Calculated properties

PBE+D3(BJ) gives B3P2Sb (Imm2) a volume of the conventional unit cell (Z = 2) of 159.9 Å³.